DFT results

r2SCAN gives Rh3ZrY4 (I4/mcm, #140) a density of electronic states at ε_F of 0.87 per eV per atom.
HSE06 predicts that Na2MgHfO4 (P2/m) has a calculated band gap E_g of 5.7 eV.
r2SCAN+U and HSE06 gives NiW3P6O24 (P1, #1) a frequency of the strongest IR mode of 832 cm⁻¹, an integrated molar absorption coefficient of the strongest IR band of 7427 km/mol, a total infrared absorption intensity of 47045 km/mol and an ω_LO,max of 1322 cm⁻¹.
HSE06 predicts that MoB2O6 (Pmn21) has a calculated minimum vertical gap between the valence and conduction bands of 4.99 eV, a theoretical density of 3.02 g/cc and an energy above the lowest-energy combination of other phases of 32 meV atom⁻¹.
r2SCAN predicts that BiBO3 (P2/c, #13) has an E_above_hull of 24 meV atom⁻¹, an E_coh per atom of 5.36 eV atom⁻¹, a theoretical density of 6.86 g/cc and a ΔH_f (incl. SOC) of -1.856 eV atom⁻¹.
r2SCAN gives InCo2Sc2 (Immm, #71) an average Bader charge of Sc of 1.48 e, an average Bader charge of Co of -1.17 e and an average Bader charge of In of -0.60 e.
r2SCAN+rVV10 gives ScAgRbCl6 (C2, #5) a hole eff. mass (b direction) of 2.4 m_0 and an a-axis hole mass m_h,a of 15 m_0.
r2SCAN predicts that NiFeB2 (Amm2, #38) has a stiffness coefficient c11 of 461 GPa, a stiffness coefficient c12 of 190 GPa, a stiffness coefficient c13 of 174 GPa, a stiffness coefficient c22 of 376 GPa, a stiffness coefficient c23 of 155 GPa and a stiffness coefficient c33 of 499 GPa.
r2SCAN gives a (001)-oriented surface of AgCu2O10S2 (C2/m, #12) (terminated by a half layer of AgO2 over S) an outward displacement of the outermost Ag atoms relative to the slab centre of -0.30 angstrom.
r2SCAN gives LaRhB2O6 (R-3, #148) a hole eff. mass (ab plane) of 3.0 m_0 and a c-axis hole effective mass of 3.4 m_0.
r2SCAN+rVV10 with HSE06 band edges gives Ag(001)/corundum-structured Al2O3(0001) an electron injection barrier of 4.95 eV. When Ag on Al2O3 is measured, the Schottky barrier for electrons is 2.71 eV (film, 77 K, 2.5 nm thermally grown AlOx tunnel barrier, Fowler-Nordheim tunnelling onset).
r2SCAN+rVV10 predicts that WTaAlO7 (P-1, #2) has a total magnetic moment per atom of 0.0 Bohr magnetons per atom.